crystal & symmetry & functional & E_ads(H) on an anion [eV] \\
\hline
O4 Ti1 W1(10-3) & P2/m, monoclinic & r2SCAN+U & -0.12 \\